Compound, Space group, Functional, Result
InGaAlP₃, Cm, GFN1-xTB (tight binding), volume of the conventional unit cell (Z = 2) 276.8 Å³; volume per atom 23.07 Å³
MoP, P-6m2, r2SCAN, volume of the conventional unit cell 28.85 Å³; number of formula units Z 1; volume per atom 14.43 Å³